compound & symmetry & theory & result \\
\hline
Nb-Ga-Sn compound Nb$_{5}$GaSn$_{2}$ & No. 140 & r²SCAN & energy above hull 0.0 meV/atom; cohesive energy 5.50 eV/atom; states at Fermi level 0.55 per eV per atom; unenhanced Sommerfeld coefficient 10.40 mJ/(mol K²); density 8.73 g/cm³; formation energy with spin-orbit coupling -0.312 eV/atom \\
Ca-Au-In compound Ca$_{3}$Au$_{4}$In$_{2}$ & No. 12 & r²SCAN & energy above hull 23 meV/atom; cohesive energy 3.49 eV/atom; states at Fermi level 0.52 per eV per atom; unenhanced Sommerfeld coefficient 10.98 mJ/(mol K²); density 8.82 g/cm³; formation energy with spin-orbit coupling -0.753 eV/atom \\
Zn-Ga-Al compound Zn$_{6}$Ga$_{5}$Al & No. 12 & r²SCAN & energy above hull 77 meV/atom; cohesive energy 2.14 eV/atom; states at Fermi level 0.26 per eV per atom; unenhanced Sommerfeld coefficient 7.3 mJ/(mol K²); density 6.65 g/cm³ \\
La3RhPd2InSn2 & Amm2 & r²SCAN & energy above hull 7 meV/atom; cohesive energy 4.76 eV/atom; states at Fermi level 0.65 per eV per atom; unenhanced Sommerfeld coefficient 13.86 mJ/(mol K²); density 8.42 g/cm³; formation energy with spin-orbit coupling -0.944 eV/atom \\